r2SCAN+rVV10 predicts that Cs₆BrCl₅ (space group C2/m, #12) has an energy above hull of 41 meV/atom, a cohesive energy of 3.31 eV/atom and a density of 3.44 g/cm³. hybrid DFT (HSE06) predicts that Sr3Al2NbO9 (space group P-3m1) has a sizes of the largest moments within atomic spheres (O) of 0.26 μB.